Calculated properties

## β-CaGe2
r²SCAN results
Ge 4s orbital occupancy per atom: 1.5
EF-referenced center of mass of the occupied Ge 4s partial DOS: -9.31 eV
Ge 4p orbital occupancy per atom: 3.1
EF-referenced center of mass of the occupied Ge 4p partial DOS: -3.68 eV

## Ba3Ag2In3 in C2/m
r²SCAN results
Ba 5p orbital occupancy per atom: 6.0
EF-referenced center of mass of the occupied Ba 5p partial DOS: -14.18 eV
Ag 4d orbital occupancy per atom: 9.8
EF-referenced center of mass of the occupied Ag 4d partial DOS: -5.10 eV
In 5s orbital occupancy per atom: 1.6
EF-referenced center of mass of the occupied In 5s partial DOS: -5.15 eV